{"formula": "CaCu8Sb4", "sg": "I4/m", "xc": "r²SCAN", "average Bader volume per Ca atom [Å3]": 15.6, "average Bader volume per Cu atom [Å3]": 13.4, "average Bader volume per Sb atom [Å3]": 27.7}
{"formula": "Fe2NiPt", "sg": "I4/mmm", "case": "(100) slab, 3.6 Å film", "xc": "PET-OMat-S (machine-learned potential)", "γ_surf [J/m²]": 2.28}
{"formula": "Al8Ga3La3", "sg": "Immm", "xc": "r²SCAN", "Im ε_inter at ħω = 3 eV": 18, "Im ε_inter at ħω = 5 eV": 6.7}
{"formula": "LiTcO4·3H2O", "sg": "P6_3mc", "xc": "r2SCAN+rVV10 and r2SCAN", "max. longitudinal piezo coefficient e [C/m2]": 0.04, "maximum longitudinal piezoelectric strain coefficient [pC/N]": 0.8, "maximum shear piezoelectric charge constant [pC/N]": 1.5, "absolute value of the hydrostatic piezoelectric charge coefficient [pC/N]": 1.6, "highest longitudinal piezoelectric coefficient g [mV m/N]": 17.5, "highest electromechanical coupling constant K² (thickness mode) [%]": 0.1}
{"formula": "Cu2CdSnTeSe3", "sg": "Cm", "case": "Al on Sn's site", "xc": "r2SCAN+rVV10 with HSE06 band edges", "(0/-1) CTL above the VBM [eV]": 0.04, "(0/-1) CTL below the CBM [eV]": 0.56}
{"formula": "La2O7Pt2", "sg": "Fd-3m", "xc": "r²SCAN", "O 2p electron count per atom (filled states)": 4.8, "centroid of the occupied O 2p PDOS (E_VBM = 0) [eV]": -3.43}
{"formula": "Ag2KO3PS", "sg": "Cm", "xc": "r2SCAN+D3(BJ)", "effective mass of electrons [m_0]": 0.34}
{"formula": "Nb4S6SeTe", "sg": "Pm", "xc": "rev-vdW-DF2", "electronic DOS in a window of about ±0.4 eV centered on the Fermi energy [states/eV per atom]": 0.717}
{"formula": "Ba7Cl4CoO21V6", "sg": "Cmcm", "xc": "r2SCAN+U", "effective valence band density of states (300 K) [cm⁻³]": 4.9e+20, "VB1–VB2 splitting in the spin channel of the VBM [eV]": 0.00, "ΔE to VB top of opposite spin [eV]": 0.12}
{"formula": "clinopyroxene CaGe2MgO6", "xc": "r²SCAN", "EFG V_zz (Ca) [×10²¹ V/m²]": 3.07, "EFG asymmetry parameter η at the Ca site": 0.80, "magnitude of C_Q(Ca) [MHz]": 3.03, "highest-frequency Ca NQR line [MHz]": 0.605, "EFG V_zz (Mg) [×10²¹ V/m²]": -3.25, "EFG asymmetry parameter η at the Mg site": 0.05}
{"formula": "BaSr2GaO4F", "sg": "I4/mcm", "case": "Ga vacancy, in the growth that favours it most", "xc": "r2SCAN with HSE06 band edges", "defect formation energy with E_F halfway between the VBM and CBM [eV]": 1.43}
{"formula": "NdP", "sg": "Fm-3m", "case": "(111) surface, ending in half a plane of Nd over P", "xc": "r²SCAN", "work function [eV]": 1.73}